Simulation summary

- awaruite (FeNi3): r2SCAN conventional cell volume 43.39 Å³, number of formula units Z 1, volume per atom 10.85 Å³
- ZrZnSi (P-6m2): PET-OMAD-S (machine-learned potential) volume of the conventional unit cell 48.55 Å³, number of formula units Z 1
- tetragonal Sn4AuKCs4 (I-4): r2SCAN cell volume (20 atoms) 1271 Å³
- tetragonal InMgPt4La4 (P4/m): LDA volume of the unit cell (Z = 1) 233.1 Å³, volume per atom 23.31 Å³
- Li2MgZn (F-43m): r2SCAN conventional cell volume 275.0 Å³, number of formula units Z 4, volume per atom 17.19 Å³
- triclinic H3BOF4 (P-1): HSE06+D3(BJ) cell volume V (18 atoms) 174.8 Å³
- cubic VAlBa2O6 (Fm-3m): r2SCAN unit cell volume (40 atoms) 476.0 Å³, volume per atom 11.90 Å³
- monoclinic VHfO4 (Pc): r2SCAN unit-cell volume 126.3 Å³, number of atoms in the cell 12
- tetragonal Ta2O5 (tantalum(V) oxide) (I4/mmm): SevenNet-l3i5 (machine-learned potential) unit-cell volume (14 atoms) 269.9 Å³
- tetragonal PdHf2As4 (P-4m2): PET-MAD-S 1.6 (machine-learned potential) unit cell volume 130.9 Å³, number of formula units Z 1
- cubic GaTi (Pm-3m): PBEsol volume of the unit cell 30.64 Å³, number of formula units Z 1
- tetragonal NiBe2O3 (P42/mmc): HSEsol unit-cell volume (12 atoms) 90.96 Å³, volume per atom 7.580 Å³
- trigonal Pb8SSe4Te3 (P3m1): PBE unit cell volume 633.5 Å³, number of formula units Z 1, volume per atom 39.59 Å³
- monoclinic HgCu2GeTe4 (C2): r2SCAN cell volume V (16 atoms) 460.4 Å³
- beta-tricalcium dinitride: r2SCAN conventional cell volume (hexagonal axes) 542.7 Å³, number of formula units Z 6, volume per atom 18.09 Å³
- cubic MnZnTl2F6 (Fm-3m): r²SCAN+U unit-cell volume (40 atoms) 584.8 Å³
- tetragonal Al5PdY (P4/mmm): PET-OMat-S (machine-learned potential) volume of the conventional unit cell (Z = 1) 129.3 Å³
- Ti4Cd2C3 (P-3m1): r2SCAN cell volume V (9 atoms) 121.0 Å³
- nickeline (NiAs) (P63/mmc): AM05 unit-cell volume 54.84 Å³, number of atoms in the cell 4, volume per atom 13.71 Å³
- hexagonal RhPm2Si3 (P6/mmm): r2SCAN volume of the conventional unit cell 243.8 Å³, number of atoms in the cell 12, volume per atom 20.32 Å³
- K3ScU2Se6 (C2/m): r²SCAN+rVV10 cell volume V 692.2 Å³, number of formula units Z 2, volume per atom 28.84 Å³
- ZrTa3Ni2 (Fmm2): r2SCAN conventional cell volume 384.7 Å³, number of atoms in the cell 24
- orthorhombic Mo7Nb (Cmmm): r²SCAN+D3(BJ)-ATM cell volume V (Z = 2) 252.2 Å³
- Ag3AuGeSb3 (P4/mmm): PBEsol unit cell volume 175.9 Å³, number of atoms in the cell 8
- monoclinic Pt2HfSSe5 (Cm): HSE06+D3 conventional cell volume (Z = 2) 404.2 Å³
- H-lanthanum orthoborate: r²SCAN+rVV10 unit cell volume (Z = 2) 126.8 Å³, volume per atom 12.68 Å³
- monoclinic Pd2Ca5 (C2/c): r2SCAN volume of the conventional unit cell (28 atoms) 842.5 Å³
- TiFeO3 (R3m): PET-OMat-S (machine-learned potential) unit cell volume (hexagonal axes) 229.1 Å³, number of formula units Z 3
- orthorhombic Tl2WMoO8 (Immm): MACE-MPA-0 (machine-learned potential) unit cell volume (24 atoms) 330.9 Å³
- monoclinic PaN2 (C2/c): r2SCAN unit cell volume 356.4 Å³, number of formula units Z 8
- monoclinic lithium metaborate: rev-vdW-DF2 conventional cell volume 148.8 Å³, number of atoms in the cell 16
- FeCo2 (Pnma): PBE unit cell volume 136.0 Å³, number of formula units Z 4